DFT results

- AgNi₂Zn₃ (P4/mmm): DFT-r2SCAN unscreened plasma energy of free electrons 6.56 eV, least unscreened plasma energy over polarisations 6.13 eV, lowest plasmon 12.38 eV, plasmonic quality −ε1/ε2 at 633 nm 0.85, sunlight absorbed by an opaque piece 33 %, daylight through a 10 nm film 41 %
- Mg₄O₅V (101) (C2/m): r²SCAN+U surface energy 1.1 J/m2